We ran PBE0 on Y7AuO12 in P1 (two solute atoms near each other) (remark: doubtful: it includes the strain energy of another functional's geometry) and found that its interaction energy of the pair (negative for attraction) is -1.881 eV.
When YSc6Se7S in P1 (two solute atoms near each other) is calculated with HSE06 hybrid DFT (remark: doubtful: it includes the strain energy of another functional's geometry), the interaction energy of the pair (negative for attraction) is 0.390 eV.